DFT results

r2SCAN meta-GGA gives Hf2ZrZn intermetallic [#10] an energy above hull of 34 meV/atom, a cohesive energy of 5.10 eV/atom, a states at Fermi level of 0.57 per eV per atom, an unenhanced Sommerfeld coefficient of 5.32 mJ/(mol K²), a density of 10.43 g/cm³ and a formation energy with spin-orbit coupling of -0.131 eV/atom.

r2SCAN+U gives Ag3MnI2F6 [C2/m] an energy above hull of 57 meV/atom, a states at Fermi level of 0.38 per eV per atom, an unenhanced Sommerfeld coefficient of 10.8 mJ/(mol K²), a density of 5.52 g/cm³ and a formation energy with spin-orbit coupling of -1.521 eV/atom.

r2SCAN meta-GGA gives Ba2IrPtGe (barium iridium platinum germanide) [#129] an energy above hull of 28 meV/atom, a cohesive energy of 4.88 eV/atom, a states at Fermi level of 0.29 per eV per atom, an unenhanced Sommerfeld coefficient of 3.40 mJ/(mol K²), a density of 8.49 g/cm³ and a formation energy with spin-orbit coupling of -0.688 eV/atom.

r2SCAN meta-GGA gives Hf3CrNi12 intermetallic [#123] an energy above hull of 41 meV/atom, a cohesive energy of 5.24 eV/atom, a states at Fermi level of 0.49 per eV per atom, an unenhanced Sommerfeld coefficient of 18.7 mJ/(mol K²), a density of 10.98 g/cm³ and a formation energy with spin-orbit coupling of -0.340 eV/atom.